Formula, Symmetry, Method, Result
tetragonal Ge2SSe, #129, r2SCAN, unit-cell volume 179.6 Å³; number of formula units Z 2; volume per atom 22.45 Å³
orthorhombic Co2NiRh3, #65, r2SCAN, unit-cell volume (Z = 4) 302.6 Å³
rhombohedral Sb2Se3, -, optB86b-vdW, "unit-cell volume (hexagonal axes, Z = 3) 405.5 Å³; volume per atom 27.03 Å³"
monoclinic C2H6Hg, #14, r2SCAN+D3(BJ), unit-cell volume 377.4 Å³; number of formula units Z 4
BaSrTi2O6, P4mm, PBEsol, unit-cell volume (10 atoms) 123.0 Å³
tetragonal Cu2MnGaSe4, #121, PBEsol, unit-cell volume 341.5 Å³; number of atoms in the cell 16; volume per atom 21.34 Å³
orthorhombic LuB2C, #55, r2SCAN, unit-cell volume 161.3 Å³; number of formula units Z 4; volume per atom 10.08 Å³
triclinic Si2H6Te, #2, r2SCAN+D4, unit-cell volume 283.1 Å³; number of atoms in the cell 18; volume per atom 15.73 Å³